DFT results

compound; symmetry; case; method; result
Rh3Ni2CuAl6; C2/m; (001) surface, 12.4 Å film; PBEsol; work function 4.8 eV
rhombohedral MnCo3Si4; R3, #146; -; PBEsol+DMFT at 600 K with a fixed double counting; "magnetic ions' share of the states at the poorer edge of the gap by DMFT, taken as 0 if there is no gap or a wide band sets it 0.00 %; mean lasting moment of the Mn atoms by DMFT 0.48 μB"
tetragonal ordered Hf0.875Zr0.125O2; I-4m2, #119; positive charge carriers (holes); HSE06+SOC; "highest power factor over relaxation time (300 K) 47 ×10¹⁰ W/(m K² s); highest power factor over relaxation time (600 K) 77 ×10¹⁰ W/(m K² s); highest power factor over relaxation time (900 K) 90 ×10¹⁰ W/(m K² s)"
monoclinic NiAu5Ga4; C2/m, #12; -; r²SCAN; "colour CIELAB (L*) 83; colour CIELAB (a*) 2; colour CIELAB (b*) 3; colour CIELAB (C*) 4"